First-principles data

nickel silicide (Ni5Si) (Cmmm, #65) by r2SCAN -> phonon free energy at 50 K 42 meV atom⁻¹, phonon free energy at 100 K 40 meV atom⁻¹, phonon free energy at 200 K 28 meV atom⁻¹, phonon free energy at 298 K 6 meV atom⁻¹, phonon free energy at 600 K -103 meV atom⁻¹, phonon free energy at 1000 K -306 meV atom⁻¹
calcium ruthenium oxide (CaRuO4) (I41/amd, #141) by r2SCAN -> phonon free energy at 50 K 61 meV atom⁻¹, phonon free energy at 100 K 59 meV atom⁻¹, phonon free energy at 200 K 46 meV atom⁻¹, phonon free energy at 298 K 25 meV atom⁻¹, phonon free energy at 600 K -77 meV atom⁻¹, phonon free energy at 1000 K -268 meV atom⁻¹
lithium barium arsenide (Li4Ba3As4) (Immm, #71) by r2SCAN -> phonon free energy at 50 K 31 meV atom⁻¹, phonon free energy at 100 K 26 meV atom⁻¹, phonon free energy at 200 K 5 meV atom⁻¹, phonon free energy at 298 K -26 meV atom⁻¹, phonon free energy at 600 K -165 meV atom⁻¹, phonon free energy at 1000 K -409 meV atom⁻¹
ordered HfSe1.5S0.5 (Pmn21, #31) by r2SCAN+rVV10 -> phonon free energy at 50 K 29 meV atom⁻¹, phonon free energy at 100 K 24 meV atom⁻¹, phonon free energy at 200 K 3 meV atom⁻¹, phonon free energy at 298 K -29 meV atom⁻¹, phonon free energy at 600 K -170 meV atom⁻¹, phonon free energy at 1000 K -417 meV atom⁻¹
CuAlGeS4 (I-4) by r2SCAN -> phonon free energy at 50 K 45 meV atom⁻¹, phonon free energy at 100 K 43 meV atom⁻¹, phonon free energy at 200 K 29 meV atom⁻¹, phonon free energy at 298 K 5 meV atom⁻¹, phonon free energy at 600 K -107 meV atom⁻¹, phonon free energy at 1000 K -313 meV atom⁻¹
Cd2B2O5 (P-1, #2) by r2SCAN -> phonon free energy at 50 K 92 meV atom⁻¹, phonon free energy at 100 K 90 meV atom⁻¹, phonon free energy at 200 K 80 meV atom⁻¹, phonon free energy at 298 K 64 meV atom⁻¹, phonon free energy at 600 K -18 meV atom⁻¹, phonon free energy at 1000 K -178 meV atom⁻¹
KEuIrH6 (F-43m) by r2SCAN -> phonon free energy at 50 K 146 meV atom⁻¹, phonon free energy at 100 K 143 meV atom⁻¹, phonon free energy at 200 K 134 meV atom⁻¹, phonon free energy at 298 K 119 meV atom⁻¹, phonon free energy at 600 K 51 meV atom⁻¹, phonon free energy at 1000 K -83 meV atom⁻¹
manganese indium aluminum selenide (MnInAlSe4) (I-4, #82) by r2SCAN+rVV10 -> phonon free energy at 50 K 30 meV atom⁻¹, phonon free energy at 100 K 25 meV atom⁻¹, phonon free energy at 200 K 3 meV atom⁻¹, phonon free energy at 298 K -29 meV atom⁻¹, phonon free energy at 600 K -171 meV atom⁻¹, phonon free energy at 1000 K -419 meV atom⁻¹
delafossite CuFeO2 (R-3m) by r2SCAN+U -> phonon free energy at 50 K 61 meV atom⁻¹, phonon free energy at 100 K 59 meV atom⁻¹, phonon free energy at 200 K 48 meV atom⁻¹, phonon free energy at 298 K 29 meV atom⁻¹, phonon free energy at 600 K -66 meV atom⁻¹, phonon free energy at 1000 K -248 meV atom⁻¹
LuNbO4 (P2/c) by r2SCAN -> phonon free energy at 50 K 68 meV atom⁻¹, phonon free energy at 100 K 66 meV atom⁻¹, phonon free energy at 200 K 57 meV atom⁻¹, phonon free energy at 298 K 41 meV atom⁻¹, phonon free energy at 600 K -45 meV atom⁻¹, phonon free energy at 1000 K -215 meV atom⁻¹
melilite-type Ba2MnSi2O7 by r2SCAN+U -> phonon free energy at 50 K 74 meV atom⁻¹, phonon free energy at 100 K 72 meV atom⁻¹, phonon free energy at 200 K 60 meV atom⁻¹, phonon free energy at 298 K 42 meV atom⁻¹, phonon free energy at 600 K -49 meV atom⁻¹, phonon free energy at 1000 K -223 meV atom⁻¹
thorium tin iodide (ThSnI6) (P-31c, #163) by r2SCAN+rVV10 -> phonon free energy at 50 K 10 meV atom⁻¹, phonon free energy at 100 K -2 meV atom⁻¹, phonon free energy at 200 K -42 meV atom⁻¹, phonon free energy at 298 K -94 meV atom⁻¹, phonon free energy at 600 K -299 meV atom⁻¹, phonon free energy at 1000 K -630 meV atom⁻¹
ordered Rb1.5Na0.5ThS3 (C2/m, #12) by r2SCAN+rVV10 -> phonon free energy at 50 K 27 meV atom⁻¹, phonon free energy at 100 K 22 meV atom⁻¹, phonon free energy at 200 K -1 meV atom⁻¹, phonon free energy at 298 K -34 meV atom⁻¹, phonon free energy at 600 K -180 meV atom⁻¹, phonon free energy at 1000 K -434 meV atom⁻¹
silver tin phosphide (Ag3SnP7) (P21/m, #11) by r2SCAN -> phonon free energy at 50 K 43 meV atom⁻¹, phonon free energy at 100 K 39 meV atom⁻¹, phonon free energy at 200 K 23 meV atom⁻¹, phonon free energy at 298 K -3 meV atom⁻¹, phonon free energy at 600 K -123 meV atom⁻¹, phonon free energy at 1000 K -340 meV atom⁻¹
Ba2MoO3F4 (Cc, #9) by r2SCAN -> phonon free energy at 50 K 51 meV atom⁻¹, phonon free energy at 100 K 48 meV atom⁻¹, phonon free energy at 200 K 33 meV atom⁻¹, phonon free energy at 298 K 9 meV atom⁻¹, phonon free energy at 600 K -103 meV atom⁻¹, phonon free energy at 1000 K -308 meV atom⁻¹
orthorhombic-I ZrO2 by r2SCAN -> phonon free energy at 50 K 69 meV atom⁻¹, phonon free energy at 100 K 69 meV atom⁻¹, phonon free energy at 200 K 62 meV atom⁻¹, phonon free energy at 298 K 48 meV atom⁻¹, phonon free energy at 600 K -31 meV atom⁻¹, phonon free energy at 1000 K -190 meV atom⁻¹
Ca3MgFe2(CO3)6 (P-1, #2) by r2SCAN+U -> phonon free energy at 50 K 103 meV atom⁻¹, phonon free energy at 100 K 102 meV atom⁻¹, phonon free energy at 200 K 94 meV atom⁻¹, phonon free energy at 298 K 80 meV atom⁻¹, phonon free energy at 600 K 7 meV atom⁻¹, phonon free energy at 1000 K -139 meV atom⁻¹
Bi2OS2 (C2/m, #12) by r2SCAN+rVV10 -> phonon free energy at 50 K 36 meV atom⁻¹, phonon free energy at 100 K 30 meV atom⁻¹, phonon free energy at 200 K 9 meV atom⁻¹, phonon free energy at 298 K -23 meV atom⁻¹, phonon free energy at 600 K -160 meV atom⁻¹, phonon free energy at 1000 K -402 meV atom⁻¹
Ca3As2P (P-62m, #189) by r2SCAN+rVV10 -> phonon free energy at 50 K 33 meV atom⁻¹, phonon free energy at 100 K 30 meV atom⁻¹, phonon free energy at 200 K 13 meV atom⁻¹, phonon free energy at 298 K -15 meV atom⁻¹, phonon free energy at 600 K -143 meV atom⁻¹, phonon free energy at 1000 K -371 meV atom⁻¹
PbNiIO6 (P312, #149) by r2SCAN -> phonon free energy at 50 K 66 meV atom⁻¹, phonon free energy at 100 K 64 meV atom⁻¹, phonon free energy at 200 K 53 meV atom⁻¹, phonon free energy at 298 K 35 meV atom⁻¹, phonon free energy at 600 K -56 meV atom⁻¹, phonon free energy at 1000 K -232 meV atom⁻¹
AgGaO2 (Pna21) by r2SCAN -> phonon free energy at 50 K 55 meV atom⁻¹, phonon free energy at 100 K 51 meV atom⁻¹, phonon free energy at 200 K 35 meV atom⁻¹, phonon free energy at 298 K 10 meV atom⁻¹, phonon free energy at 600 K -104 meV atom⁻¹, phonon free energy at 1000 K -310 meV atom⁻¹
strontium tin selenide (Sr3SnSe4) (Pmm2, #25) by r2SCAN+rVV10 -> phonon free energy at 50 K 20 meV atom⁻¹, phonon free energy at 100 K 14 meV atom⁻¹, phonon free energy at 200 K -13 meV atom⁻¹, phonon free energy at 298 K -52 meV atom⁻¹, phonon free energy at 600 K -214 meV atom⁻¹, phonon free energy at 1000 K -490 meV atom⁻¹
Fe-Co compound Fe7Co (Im-3m, #229) by r2SCAN -> phonon free energy at 50 K 42 meV atom⁻¹, phonon free energy at 100 K 40 meV atom⁻¹, phonon free energy at 200 K 28 meV atom⁻¹, phonon free energy at 298 K 7 meV atom⁻¹, phonon free energy at 600 K -101 meV atom⁻¹, phonon free energy at 1000 K -302 meV atom⁻¹
CuMn(PO4)2 (P21/m, #11) by r2SCAN+U -> phonon free energy at 50 K 90 meV atom⁻¹, phonon free energy at 100 K 88 meV atom⁻¹, phonon free energy at 200 K 81 meV atom⁻¹, phonon free energy at 298 K 67 meV atom⁻¹, phonon free energy at 600 K -6 meV atom⁻¹, phonon free energy at 1000 K -155 meV atom⁻¹